DFT results

When La4FeSb2S10 in Pbcm is calculated with PBE+U, the conventional cell volume (68 atoms) is 1559 Å³ and the volume per atom is 22.92 Å³. We ran DFT-PBEsol on SnAlZr<sub>3</sub>Hf<sub>3</sub> in R-3, #148 and found that its conventional cell volume (hexagonal axes, Z = 6) is 997.2 Å³. When CuAlTe2 in I-42d is calculated with DFT-r2SCAN, the conventional cell volume (Z = 4) is 437.6 Å³ and the volume per atom is 27.35 Å³. When olivine MnPO<sub>4</sub> is calculated with DFT-r2SCAN, the conventional cell volume is 275.5 Å³ and the number of atoms in the cell is 24. When fcc Cu is calculated with PET-OMAD-S (machine-learned potential), the conventional cell volume (4 atoms) is 45.27 Å³. We ran DFT-PBEsol on RhAuCuZn in F-43m and found that its conventional cell volume (16 atoms) is 217.8 Å³. We ran PET-MAD-S 1.6 (machine-learned potential) on MoTa<sub>3</sub>Si<sub>2</sub> in Fmm2, #42 and found that its conventional cell volume (Z = 4) is 372.9 Å³. We ran DFT-r2SCAN on La2AlGe2 in C2/c and found that its conventional cell volume is 491.2 Å³ and its number of formula units Z is 4. We ran PET-OMat-S (machine-learned potential) on Co<sub>2</sub>As in P4/nmm, #129 and found that its conventional cell volume (6 atoms) is 74.01 Å³. When NbTiO<sub>4</sub> in I-4m2, #119 is calculated with DFT-r2SCAN, the conventional cell volume is 148.9 Å³ and the number of atoms in the cell is 12. When Al<sub>4</sub>Pd<sub>4</sub>Er<sub>3</sub> in Immm, #71 is calculated with DFT-r2SCAN, the conventional cell volume (22 atoms) is 410.3 Å³. When ZnMg<sub>2</sub>P<sub>2</sub> in I-42d, #122 is calculated with DFT-r2SCAN, the conventional cell volume (Z = 4) is 409.8 Å³. We ran DFT-HSE06 on Nb<sub>2</sub>Ti in I4/mmm, #139 and found that its conventional cell volume is 105.6 Å³, its number of formula units Z is 2 and its volume per atom is 17.60 Å³. We ran r2SCAN+D4 on HfNF in R-3m, #166 and found that its conventional cell volume (hexagonal axes, 18 atoms) is 233.8 Å³ and its volume per atom is 12.99 Å³. When InRe in P6/mmm, #191 is calculated with AM05, the conventional cell volume is 120.1 Å³, the number of formula units Z is 3 and the volume per atom is 20.01 Å³. When AlMg in R-3m, #166 is calculated with MACE-MPA-0 (machine-learned potential), the conventional cell volume (hexagonal axes, 6 atoms) is 117.3 Å³.